First-principles data

Task: estimate the HSE (33% exact exchange) defect energies in mass action result for Be-doped GaSb (10^18.85 cm⁻³) grown at 550 °C with an anion share of 0.5.
Answer: log10 of the holes per cm³ 18.85 and supersaturation -0.271 eV

Task: estimate the HSE result for NaHSO4·H2O (space group Cc).
Answer: calculated band gap 7.46 eV

Task: estimate the spin-polarised G₀W₀@r²SCAN result for MnSiB2O6 (space group R-3) (start: r²SCAN).
Answer: margin from the conduction edge up to the lowest empty d level by G0W0 from r2SCAN 0.19 eV

Task: estimate the GGA-PBEsol result for the (10-10) surface of Li5Al4 (space group P-3m1) (11.5 Å film).
Answer: mean distance to the nearest neighbour 2.686 Å, distance between the film's outermost nuclei 10.39 Å and shortest distance between two atoms 2.549 Å

Task: estimate the r²SCAN+rVV10 result for SrBaI3 (space group Cmc2_1).
Answer: volume 41.8 Å³/atom

Task: estimate the GGA-PBEsol result for Ga3P2Sb (space group P3m1).
Answer: density 4.774 g/cm³, mean distance to the nearest neighbour 2.396 Å, lattice constant a 4.002 Å, lattice constant c 9.849 Å and mean distance from the Sb site to its 4 nearest neighbours 2.567 Å

Task: estimate the PET-OMat-S (machine-learned potential) result for TiNbAl2 (space group I4/mmm).
Answer: shear modulus (Hill average) 67.12 GPa, Young's modulus (Hill average) 171.6 GPa, elastic constant C11 177.6 GPa, elastic constant C12 135.8 GPa, elastic constant C13 88.12 GPa and elastic constant C33 184.1 GPa

Task: estimate the r²SCAN result for CaNiGeH (space group P4/nmm).
Answer: plasma energy in r2SCAN 4.34 eV, resistivity at 300 K of a square wire 8 nm wide in r2SCAN 27.6 μΩ cm, phonon-limited resistivity at 77 K by Ziman's formula in r2SCAN 4.94 μΩ cm, rise of the phonon-limited resistivity with temperature at 300 K 0.36 % per K, Drude lifetime of the electrons at 300 K in r2SCAN 9.8 fs and ratio of the highest to the lowest resistivity by direction in r2SCAN 9.41